We ran DFT (r2SCAN) on GaTl2NaF6 in #166 and found that its conventional cell volume (hexagonal axes) is 927.0 Å³ and its number of formula units Z is 6.
When AuCaSi3 in #107 is calculated with hybrid DFT (HSE06), the unit cell volume is 184.9 Å³, the number of formula units Z is 2 and the volume per atom is 18.49 Å³.
When Mn2GeI6 in P-31m is calculated with rVV10 (remark: not the ground state), the unit-cell volume is 311.2 Å³ and the number of formula units Z is 1.
When Mo2HfO8 in #164 is calculated with r²SCAN+D3(BJ), the cell volume is 174.0 Å³, the number of atoms in the cell is 11 and the volume per atom is 15.82 Å³.
When zinc-blende GaSb is calculated with RPBE+D3, the cell volume (8 atoms) is 236.4 Å³.
We ran DFT (PBE) on cubic perovskite TaNaO3 and found that its cell volume (Z = 1) is 61.80 Å³ and its volume per atom is 12.36 Å³.
We ran r²SCAN+rVV10 on defect chalcopyrite In2CdTe4 and found that its conventional cell volume is 495.6 Å³ and its number of formula units Z is 2.
When Bi3O2S3 in C2/m is calculated with DFT (r2SCAN), the unit cell volume is 668.2 Å³ and the number of atoms in the cell is 32.
We ran DFT (r2SCAN) on TcGe63 in #215 and found that its unit-cell volume is 1462 Å³ and its number of atoms in the cell is 64.
When Co20V3B6 in #225 is calculated with DFT (r2SCAN), the unit cell volume is 1117 Å³ and the number of formula units Z is 4.
When CuV2CS2 in #156 is calculated with DFT (r2SCAN), the unit cell volume (6 atoms) is 76.24 Å³.
When Ni3CoSi8 in #47 is calculated with DFT (PBEsol), the unit cell volume (Z = 1) is 153.6 Å³ and the volume per atom is 12.80 Å³.